AcCl3 (P63/m), S on Cl's site | r2SCAN+rVV10 with HSE06 band edges | emission FWHM at 300 K for electron capture in charge state 0 0.54 eV